- orthorhombic AgAlSeS in No. 24, mobile electrons: r2SCAN with spin–orbit coupling Seebeck coefficient at 900 K (doping 1e+18 per cm³) -441 μV/K, Seebeck coefficient at 900 K (doping 1e+19 per cm³) -249 μV/K, Seebeck coefficient at 900 K (doping 1e+20 per cm³) -94 μV/K
- tetragonal V₂MoSn in No. 123: DFT (r2SCAN) magnetisation 0.12 T, spin polarisation at Fermi level 1 %
- monoclinic BiInAl₂S₆ in No. 15, mobile electrons: r2SCAN with spin–orbit coupling Seebeck coefficient at 900 K (doping 1e+18 per cm³) -670 μV/K, Seebeck coefficient at 900 K (doping 1e+19 per cm³) -471 μV/K, Seebeck coefficient at 900 K (doping 1e+20 per cm³) -275 μV/K, Seebeck coefficient at 900 K (doping 1e+21 per cm³) -88 μV/K
- orthorhombic La₃Fe in No. 62: DFT (r2SCAN) largest atomic moment 1.90 μB, magnetisation 0.00 T, size of the spin polarisation at Fermi level 0.00 %, lead of parallel spins over the best other order -41 meV per magnetic atom
- orthorhombic CrCo₂Ir in No. 63: DFT (r2SCAN) colour CIELAB (L*) 86, colour CIELAB (a*) 0.00, colour CIELAB (b*) -1, colour CIELAB (C*) 1
- tetragonal K₄TlI₅ in No. 139: r2SCAN+rVV10 field gradient Vzz (Tl) 0.46 ×10²¹ V/m², field gradient's asymmetry (Tl) 0.00
- Sr2CuCoN2 in Pmmm: DFT (r2SCAN) log moment slope with log volume 0.70, hydrostatic bulk modulus 92.1 GPa
- (11-20)-oriented rhombohedral In₃AlO₆ surface in No. 148, outermost layer a half layer of O, subsurface O and 2 In and, on the other side, outermost layer a half layer of O, subsurface In and 2 O: DFT (r2SCAN) mean surface energy 1.50 J/m², filled surface states above valence top 1.50 eV, empty surface states below conduction bottom 0.58 eV, mean tensile surface stress averaged over directions 1.2 N/m
- InₓAl₁₋ₓN (x = 0.1875)/In₀.₀₆₂₅Al₀.₁₂₅Ga₀.₈₁₂₅N heterojunction grown on GaN(0001): HSE06 with spin–orbit coupling electron barrier from the first layer into the second -0.349 eV, calculated first layer's gap 3.668 eV, calculated second layer's gap 3.163 eV
- Ti6CrSn2 in P-62m: r2SCAN with spin–orbit coupling magnetic anisotropy constant 0.070 MJ/m³, magnetic anisotropy energy 0.071 meV per magnetic atom
- amorphous tungsten-zirconium (71 at.% W and 29 at.% Zr): DFT (r2SCAN) (remark: a learned potential made the glass; some cells are partly ordered; this method failed its lab check) total thermal conductivity (600 K) 10.8 W/(m K)
- tetragonal Cs₂RbVOF₅ in No. 107: r2SCAN+U field gradient Vzz (Cs) -0.97 ×10²¹ V/m², field gradient's asymmetry (Cs) 0.57, quadrupole coupling size (Cs) 0.081 MHz, highest NQR line (Cs) 0.017 MHz, field gradient Vzz (Rb) -0.54 ×10²¹ V/m², field gradient's asymmetry (Rb) 0.00
- monoclinic Li₂WO₃(TeO₃) in No. 14: optB86b-vdW energy of formation -2.01 eV per atom
- trigonal MgCd₇SSe₇ in No. 156, -0.5% biaxial strain in the (0001) plane: PET-OMAD-S+D3(BJ) (machine-learned potential) lowest optical phonon at the zone centre (negative if imaginary) 14.54 cm⁻¹
- trigonal Zr₅SSe₉ in No. 156: rVV10 (remark: doubtful: the gap is so narrow that the bands may be inverted) mean electron mass 0.49 electron masses
- Na5Pd2Tl5 in R-3m: Meep, on r2SCAN wire grid's extinction ratio at 365 nm 17.7 dB, wire grid's transmittance at 365 nm 62 %